Computed values

According to r²SCAN+rVV10, Co2 Fe1 Ge2 in Pmma, no. 51 has a N(E) within ~0.4 eV of EF of 0.630 states/eV per atom, an electron spin polarization in an energy window around EF of -34.08 % and a highest spin moment of any atom of 2.755 Bohr magnetons.
At the PBEsol level, RuAuNi4Si6 in Pmm2 shows a lowest optical-branch frequency at the BZ center (negative for an imaginary mode) of 63.29 1/cm.
At the r2SCAN level, Bi2 Cd1 O6 in P321, no. 150 shows a principal EFG component Vzz at the Cd site of 1.90 ×10²¹ V/m² and a quadrupole asymmetry parameter for cadmium of 0.63.
According to r2SCAN, Co1 Ge2 Mn1 Sc1 in I-4m2, no. 119 has a g(EF) of 0.57 per eV per atom.
At the HSE06+SOC level, holes in ordered Mg0.4Cd0.6Se in I-4m2, no. 119 shows an absolute Seebeck coefficient S(T = 300 K) at doping level N = 1e+18 cm⁻³ of 508 μV/K, an absolute Seebeck coefficient S(T = 300 K) at doping level N = 1e+19 cm⁻³ of 317 μV/K, an absolute Seebeck coefficient S(T = 300 K) at doping level N = 1e+20 cm⁻³ of 154 μV/K and an absolute Seebeck coefficient S(T = 300 K) at doping level N = 1e+21 cm⁻³ of 48 μV/K.
According to r2SCAN, In_Si at the ZrSi(001)/Si(111) interface (1.95×10¹⁴ per cm²) (remark: the contact is strongly strained; an idealized interface; this method failed its lab check) has a substitutional impurity energy in the bulk of the silicon, referenced to the principal interfacial site of 0.92 eV, an energy for Si-site substitution in the sixth atomic plane of Si with respect to the main interfacial site of 0.87 eV, a site energy when replacing a host atom in the third silicon atomic layer, with the main interface site taken as zero of 0.58 eV, an energy for Si-site substitution in the second atomic layer of Si with respect to the main interfacial site of 0.00 eV, an E(Si site, 1st atomic layer of Si) − E(main interface site) of 0.20 eV and an E_rel (Si site, ZrSi interior, main interface site = 0) of 1.47 eV.
At the BEEF-vdW level, a Ga3 In2 Ni1 Y3(10-10) slab in P-62m, no. 189 (12.3 Å film) (remark: doubtful: it includes the strain energy of another functional's geometry) shows a surface energy γ of 0.9 J m-2.
According to HSE06, electron transport in Bi2 I1 O4 Sm1 in P4/mmm, no. 123 has an absolute Seebeck coefficient S(T = 600 K) at doping level N = 1e+18 cm⁻³ of -409 μV/K, an absolute Seebeck coefficient S(T = 600 K) at doping level N = 1e+19 cm⁻³ of -218 μV/K and an absolute Seebeck coefficient S(T = 600 K) at doping level N = 1e+20 cm⁻³ of -75 μV/K.
At the r²SCAN+U level, VOF2 in P1 (remark: without LO-TO splitting) shows a top zone-centre optical mode of 964 1/cm.
At the r2SCAN level, O19 Os4 Sr7 in C2/m, no. 12 (at 600 K) shows a frequency at 50% cumulative lattice thermal conductivity of 51 1/cm and a frequency at 90% cumulative lattice thermal conductivity of 233 1/cm.
At the r²SCAN+rVV10 level, Bi2 Sb2 Te3 in R-3m, no. 166 shows a formation energy of -0.1 eV/atom.
At the r²SCAN+rVV10 level, amorphous Se0.63S0.32Ge0.05 (remark: a learned potential made the glass; its conductivities tend to be high) shows a Cahill–Pohl κ_min at 300 K of 0.25 W/m·K, a Cahill minimum lattice thermal conductivity κ_min at high temperature of 0.25 W/m·K, a compressional wave velocity of 2.08 km s⁻¹ and a S-wave velocity of 1.12 km s⁻¹.
At the r2SCAN level, KHC3O2 in P21/c, no. 14 shows a mean Bader atomic volume of potassium of 20.0 Å^3, a mean Bader atomic volume of hydrogen of 6.8 Å^3, a mean Bader atomic volume of carbon of 8.8 Å^3 and a mean Bader atomic volume of oxygen of 17.7 Å^3.
According to r2SCAN, C4 Sc1 Ta2 Ti1 in P2/m, no. 10 has a distance between the nearest tantalum and carbon atoms of 2.19 Å, a distance between the nearest titanium and carbon atoms of 2.23 Å and a distance between the nearest scandium and carbon atoms of 2.27 Å.
At the r2SCAN level, Ca1 Fe1 Ge2 Ru1 in I-4m2, no. 119 shows a principal EFG component Vzz at the Ru site of 0.03 ×10²¹ V/m², a principal EFG component Vzz at the Ge site of 5.36 ×10²¹ V/m², a quadrupole asymmetry parameter for germanium of 0.46, an absolute value of eQV_zz/h at the germanium nucleus of 25.4 MHz and a highest NQR transition frequency for Ge of 4.16 MHz.
At the PBEsol level, Co2 Fe3 Mn1 Ni2 in C222, no. 21 (remark: doubtful) shows a B0 of 180 GPa.
At the r²SCAN+rVV10 level, Ba4 Ge1 I2 S1 in P2/m, no. 10 shows a Ba 5d partial density of states at the Fermi level per eV per Ba atom of 0.067, a Ge 4s partial density of states at the Fermi level per eV per Ge atom of 0.00, a Ge 4p partial density of states at the Fermi level per eV per Ge atom of 0.20, a S 3p partial density of states at the Fermi level per eV per S atom of 0.00 and an I 5p partial density of states at the Fermi level per eV per I atom of 0.003.
According to r²SCAN+rVV10 and r²SCAN, Al2 In1 Sb3 in Cc, no. 9 has a C46 of -8.2 GPa.
At the r²SCAN+U level, Al9 B2 Cr1 O18 in P1, no. 1 shows an O 2p orbital occupancy per atom of 5.1 and a normalized first moment of the occupied O 2p projected density of states about the VBM of -3.76 eV.
At the r2SCAN level, Ca2MgPt2Al3 in Cm shows an imaginary dielectric function ε2 (interband only) at 0.5 eV of 81, an imaginary dielectric function ε2 (interband only) at 0.75 eV of 39, an imaginary dielectric function ε2 (interband only) at 1 eV of 29, an imaginary dielectric function ε2 (interband only) at 1.25 eV of 23, an imaginary dielectric function ε2 (interband only) at 1.5 eV of 21 and an imaginary dielectric function ε2 (interband only) at 2 eV of 8.9.
According to PBEsol, a Ba3 Ga1 Zn2(100) slab in C2/c, no. 15 has a work function of 2.5 eV.
At the r2SCAN level, Al1 Pt2 Zn1 in P4/mmm, no. 123 shows a principal EFG component Vzz at the Zn site of -2.51 ×10²¹ V/m², a quadrupole asymmetry parameter for zinc of 0.00, an absolute value of eQV_zz/h at the zinc nucleus of 7.40 MHz, a highest NQR transition frequency for Zn of 2.22 MHz, a principal EFG component Vzz at the Al site of -0.82 ×10²¹ V/m² and a quadrupole asymmetry parameter for aluminum of 0.00.
According to r²SCAN with HSE06 band edges, As_Si in Mg1 P2 Si1 in Pna21, no. 33 (in the growth that favours it most) has a ΔEf(q = +1) with the Fermi energy at the VBM of 0.08 eV, a ΔEf(q = 0) with the Fermi energy at the VBM of 1.57 eV and a ΔEf(q = -1) with the Fermi energy at the VBM of 3.48 eV.
According to r²SCAN+rVV10, Bi2 Cs1 Na1 Pt1 in Cmcm, no. 63 has a distance to the convex hull of 30 meV/atom, a cohesive energy (E_coh) of 3.04 eV/atom, a crystallographic density Dx of 7.77 g cm⁻³ and a ΔEf with SOC of -0.379 eV/atom.